LiCa in P4/mmm was studied in PET-OMAD-S (machine-learned potential) (remark: doubtful: the cell and its end members may not have kept one structure), where its mixing enthalpy (reference states: Ca and Li, both in space group Fm-3m) equals 14.61 meV per atom.